crystal  space group  case  observed  theory  remark  result
Ni7ZnSb2As2  I4/mmm  -  -  DFT (r2SCAN)  -  density of states at the Fermi level with spin-orbit coupling 0.61 per eV per atom
C8H10FeN4O6S2  P-1  -  -  r2SCAN+rVV10  -  formation energy from the elements -0.55 eV per atom
Co2TaGa  P63/mmc  -  -  DFT (r2SCAN)  -  magnitude of the Ta quadrupole coupling constant 1062 MHz; highest zero-field quadrupole resonance frequency of the Ta nuclei 227 MHz; gallium electric field gradient (Vzz) 10.1 ×10²¹ V/m²; electric field gradient asymmetry η at the gallium nucleus 0.16; magnitude of the Ga quadrupole coupling constant 41.7 MHz; highest zero-field quadrupole resonance frequency of the Ga nuclei 20.9 MHz
ordered AlP0.8Sb0.2  Cm  Zn incorporated on the Al sublattice (site 5 of 5), 1 in 25  -  hybrid DFT (HSE06)  doubtful: it includes the strain energy of another functional's geometry  ΔE_sub 0.87 eV
K4W2O6S2·3H2O  C2/c  -  -  DFT (r2SCAN)  -  stiffness matrix element C46 0.5 GPa
SiC  P3m1  -  SiC (3C, F-43m): smallest direct gap = 6.0 eV (298 K)  RS-DDH  -  calculated Eg^dir 3.978 eV
ordered In0.75Al0.25N  Cm  at 300 K  -  DFT (r2SCAN)  -  median MFP of heat-carrying phonons 280 nm; median speed of heat-carrying phonons 2.9 km/s; median relaxation time τ of the heat carriers 92 ps
PdCu3/AlN (10-10) contact  -  -  -  DFT (r2SCAN)  -  interfacial energy 2.22 J/m2
YZn8Ti7F48  R-3  -  -  r2SCAN0  -  ρ_calc 3.65 g/cc; energy relative to competing phases 49 meV per atom
CsRbThBaS4  P2/m  -  -  hybrid DFT (HSE06)  -  calculated E_gap 3.12 eV
LaMgInSn  Pmmm  -  -  DFT (r2SCAN)  -  bulk modulus 52 GPa
K2Fe(SO4)F3  Pbcn  -  -  r2SCAN+U  -  bulk modulus 33 GPa
PdNi2Ga  P4/mmm  +0.8% biaxial strain in the (110) plane  -  DFT (PBEsol)  -  lowest zone-center optical phonon frequency (negative if imaginary) 120.8 cm-1
BaIn2Ge2  P-3m1  -  -  DFT (r2SCAN)  -  stiffness matrix element C11 97.0 GPa; stiffness matrix element C12 23.1 GPa; stiffness matrix element C13 25.0 GPa; stiffness matrix element C33 78.8 GPa; stiffness matrix element C44 20.2 GPa; stiffness matrix element C14 4.8 GPa
GeS2  P42/nmc  N on S's site, in the growth that favours it most  -  r2SCAN+rVV10 with HSE06 band edges  -  formation energy with the Fermi level at midgap 2.63 eV
YNi2B  P6222  -  -  DFT (r2SCAN)  -  formation energy from the elements -0.50 eV per atom
GaZrMoO6  P42nm  at 300 K  -  r2SCAN+U  -  frequency ω at which the normalized cumulative κL of 100 nm grains reaches 50% 107 cm-1; frequency ω at which the normalized cumulative κL of 100 nm grains reaches 90% 245 cm-1
Cu2PO4  P-1  -  -  DFT (r2SCAN)  without LO-TO splitting  highest optical phonon frequency at Γ 1154 cm-1
Mg2FePd9  P4/mmm  -  -  r2SCAN+SOC  -  mL(Fe) with spins along the c direction 0.050 μ_B
ordered Cd0.75Zn0.25S  P-43m  holes in the valence band  -  r2SCAN+SOC  -  thermoelectric power at 900 K and a carrier density of 1e+18 cm⁻³ 759 uV/K; thermoelectric power at 900 K and a carrier density of 1e+19 cm⁻³ 561 uV/K; thermoelectric power at 900 K and a carrier density of 1e+20 cm⁻³ 364 uV/K; thermoelectric power at 900 K and a carrier density of 1e+21 cm⁻³ 176 uV/K
ZrPt5Sb  P4/mmm  -  -  DFT (r2SCAN)  -  bulk modulus 192 GPa
LiCuAl  P-3m1  (10-10) facet  -  DFT (r2SCAN)  -  work function 3.02 eV
YGa2 (10-11)/BaAl2Te4 (100) interface  -  -  -  r2SCAN+rVV10  this method failed a lab check: work of separation  ideal work of separation (W_sep) 0.569 J/m2
GaSbO4  Cmmm  holes  -  r2SCAN+SOC  -  thermoelectric power at 600 K and a carrier density of 1e+18 cm⁻³ 637 uV/K; thermoelectric power at 600 K and a carrier density of 1e+19 cm⁻³ 439 uV/K; thermoelectric power at 600 K and a carrier density of 1e+20 cm⁻³ 248 uV/K; thermoelectric power at 600 K and a carrier density of 1e+21 cm⁻³ 97 uV/K
CoMnCrO4  P4122  at 300 K  -  r2SCAN+U  -  lattice heat conductivity 16 W/mK; κ_lat without phonon-isotope scattering 16 W/mK; κph with boundary scattering for 100 nm grains 8.2 W/mK; thermal diffusivity of the lattice 5.6 mm²/s; isochoric volumetric heat capacity 2.95 MJ/(m³ K); anharmonic phonon linewidth as a percentage of phonon frequency (weighted by heat capacity) 1.4
Ti2VS6  P-1  -  -  r2SCAN+rVV10  -  vanadium electric field gradient (Vzz) -4.41 ×10²¹ V/m²; electric field gradient asymmetry η at the vanadium nucleus 0.25; magnitude of the V quadrupole coupling constant 5.54 MHz; highest zero-field quadrupole resonance frequency of the V nuclei 1.18 MHz
AgZnAsS3  Cc  at 300 K  -  DFT (r2SCAN)  -  frequency ω at which the normalized cumulative κL of 100 nm grains reaches 50% 34 cm-1; frequency ω at which the normalized cumulative κL of 100 nm grains reaches 90% 129 cm-1
LaF3  Pmmn  electrons  -  r2SCAN+SOC  The electrons are so heavy that they may hop rather than move in bands, which the calculation assumes  thermoelectric power at 900 K and a carrier density of 1e+18 cm⁻³ -883 uV/K; thermoelectric power at 900 K and a carrier density of 1e+19 cm⁻³ -684 uV/K; thermoelectric power at 900 K and a carrier density of 1e+20 cm⁻³ -486 uV/K; thermoelectric power at 900 K and a carrier density of 1e+21 cm⁻³ -289 uV/K
Mg2CdSeS2  Cmc21  Li incorporated on the Cd sublattice  -  the study of a defect in DD-RSH-CAM (with r2SCAN+rVV10's lattice and size correction)  -  DD-RSH-CAM donor transition level below the conduction band minimum 2.94 eV; acceptor charge transition level (CTL) of the defect above EV in DD-RSH-CAM 1.34 eV; deepest defect level from the nearest band edge (DD-RSH-CAM) 1.34 eV
La3Rh2Zn9  Immm  -  -  DFT (r2SCAN)  -  ε2^inter(3 eV) 10; ε2^inter(5 eV) 6.5
ScGe2SbTe6  R3  -  -  hybrid DFT (HSE06)  -  calculated min. direct gap 1.61 eV
Ba5Pt2O9  P321  Ba vacancy, site 1a at 0 0 0, in the growth that favours it most  -  r2SCAN with HSE06 band edges  further charges may be stable  E_form at the VBM (q = -1) 2.22 eV; E_form at the VBM (q = -2) 3.18 eV